First-principles data

We ran PBE on TiCrH [Amm2] and found that its cell volume V is 60.65 Å³ and its number of atoms in the cell is 6.
We ran r²SCAN on NaSc2SnO2 [P-3m1] and found that its cell volume (Z = 1) is 92.58 Å³.
We ran r²SCAN on ReB2-type RuB$_2$ and found that its cell volume (Z = 2) is 53.40 Å³ and its volume per atom is 8.900 Å³.
We ran PBE+D3(BJ) on PbSiCS [R3m] and found that its volume of the unit cell (hexagonal axes, Z = 3) is 260.5 Å³.
When In$_2$Au$_2$Sn$_3$ [I4/mmm] is calculated with r²SCAN, the unit cell volume (14 atoms) is 331.4 Å³ and the volume per atom is 23.67 Å³.
We ran HSE06 on Be2Zn2STe3 [Pmm2] and found that its unit cell volume is 186.0 Å³ and its number of formula units Z is 1.
When Pb$_2$GeSiSe$_8$ [C2/m] is calculated with r²SCAN, the unit-cell volume is 621.3 Å³ and the number of formula units Z is 2.
We ran mBEEF on BeInAlSe$_2$S$_2$ [C2] and found that its cell volume V is 320.5 Å³, its number of formula units Z is 2 and its volume per atom is 22.89 Å³.
When SrN2 [I4/mmm] is calculated with r²SCAN, the conventional cell volume (Z = 2) is 92.58 Å³.
We ran HSE06 on GeHfO$_3$ [Pm-3m] and found that its volume of the conventional unit cell is 67.69 Å³, its number of formula units Z is 1 and its volume per atom is 13.54 Å³.
When NaSrCo$_2$F$_7$ [Imma] is calculated with r²SCAN, the unit cell volume (Z = 4) is 584.3 Å³.
We ran r2SCAN+rVV10 on CoGaSn2Sb3 [Pmn21] and found that its cell volume V is 655.5 Å³, its number of atoms in the cell is 28 and its volume per atom is 23.41 Å³.
When HfP$_2$S$_6$ [R3] is calculated with vdW-DF3-opt2, the volume of the conventional unit cell (hexagonal axes) is 617.5 Å³ and the number of formula units Z is 3.
We ran PBE on BaLuInBr$_6$ [P-31c] and found that its unit cell volume is 715.9 Å³ and its number of atoms in the cell is 18.
We ran PBE on InGaPAs [R3m] and found that its cell volume V (hexagonal axes) is 302.8 Å³, its number of formula units Z is 3 and its volume per atom is 25.23 Å³.
We ran r²SCAN on Zr2Sb [P-62m] and found that its unit cell volume is 205.4 Å³, its number of atoms in the cell is 9 and its volume per atom is 22.82 Å³.
When LiSn$_2$As$_2$ [R-3m] is calculated with PET-MAD-S 1.6 (machine-learned potential), the unit cell volume (hexagonal axes, 15 atoms) is 353.1 Å³ and the volume per atom is 23.54 Å³.
We ran MACE-MPA-0 (machine-learned potential) on HfTiO$_4$ [P-4m2] and found that its unit cell volume is 64.27 Å³, its number of atoms in the cell is 6 and its volume per atom is 10.71 Å³.
When NaYS$_2$ [R-3m] is calculated with r²SCAN, the volume of the conventional unit cell (hexagonal axes, Z = 3) is 271.8 Å³ and the volume per atom is 22.65 Å³.
When karrooite (MgTi$_2$O$_5$) [Cmcm] is calculated with HSE06, the unit-cell volume (32 atoms) is 360.6 Å³.
We ran r²SCAN on PbFCl-type LaSeF [P4/nmm] and found that its conventional cell volume is 123.7 Å³, its number of atoms in the cell is 6 and its volume per atom is 20.62 Å³.
When Na2Ti3O7 [P21/m] is calculated with r²SCAN, the cell volume is 289.4 Å³ and the number of atoms in the cell is 24.
When Fe$_3$Mn$_5$Pt$_8$ [Amm2] is calculated with PET-OMat-S (machine-learned potential) (remark: not the ground state), the cell volume V (32 atoms) is 466.3 Å³.
We ran r2SCAN+rVV10 on RbHg$_2$Br$_4$ [P1] and found that its conventional cell volume (14 atoms) is 484.5 Å³ and its volume per atom is 34.61 Å³.
We ran PBE on Si$_3$C$_2$Ge [P3m1] and found that its unit-cell volume is 78.72 Å³ and its number of formula units Z is 1.
When Ba2N6IBr [Pm] is calculated with r²SCAN, the unit cell volume is 219.1 Å³, the number of atoms in the cell is 10 and the volume per atom is 21.91 Å³.
We ran PBEsol on AgZn$_3$InS$_5$ [P1] and found that its volume of the conventional unit cell (Z = 2) is 418.7 Å³.
We ran HISS+SOC on PdB$_4$ [R-3m] and found that its volume of the unit cell (hexagonal axes, Z = 3) is 120.7 Å³ and its volume per atom is 8.048 Å³.
When CaZnHf2N4 [Cm] is calculated with r²SCAN, the volume of the conventional unit cell (64 atoms) is 799.4 Å³.
We ran r²SCAN on AgPtCu [P4/nmm] and found that its unit-cell volume is 87.58 Å³ and its number of formula units Z is 2.
When Fe$_2$AlSi [Fm-3m] is calculated with r²SCAN, the unit-cell volume (16 atoms) is 170.9 Å³.
When HfPt$_3$S$_8$ [P-3m1] is calculated with rVV10, the cell volume (Z = 1) is 241.3 Å³.